Calculated properties

Crystal, Symmetry, Theory, Result
Cs₂LiMnCl₆ (cesium lithium manganese chloride), P4₂/mnm, PBE, mass density 3.18 g/cm³; formation energy with respect to competing phases 29 meV/atom; cohesive energy 3.17 eV atom⁻¹
Ga₅Al₃N₃Sb₅, P3m1, LDA, formation energy from the elements 0.01 eV atom⁻¹